Simulation summary

Task: estimate the r²SCAN result for CuNi2Te4 (space group Fd-3m).
Answer: elastic shear modulus 26.8 GPa, Young modulus 71.8 GPa, Poisson's ratio 0.34, crystal density 7.28 g/cm³, bulk modulus B 74.6 GPa and universal anisotropy 0.07

Task: estimate the HSE result for BaPdHgIn (space group R3m).
Answer: wavenumber of the lowest-lying optical phonon at the Brillouin zone centre (negative if imaginary) 46.89 cm-1

Task: estimate the r²SCAN result for CdZnO2 (space group Pmn21).
Answer: max. phonon frequency 542 cm-1, frequency of the highest longitudinal optical (LO) mode at the Γ point 539 cm-1, phonon band center 284 cm-1, Debye temperature from the mean phonon frequency 545 K, max. phononic bandgap width 104 cm-1 and energy of zero-point lattice vibrations 52.9 meV per atom

Q: What does r²SCAN+rVV10 give for Pd2SnRuTe6 (space group Pnma)?
A: The theoretical energy gap is 0.0 eV.